Simulation summary

Experiment gives MgSe (zinc blende, F-43m) a band gap of 4.05 eV (300 K). At the GW (G0W0@PBE) level, rock-salt MgSe [Fm-3m] shows a calculated smallest direct gap of 3.711 eV.

At the PBE0 level, ordered In0.5Sc0.5N [P3m1] shows a calculated smallest direct gap of 3.181 eV.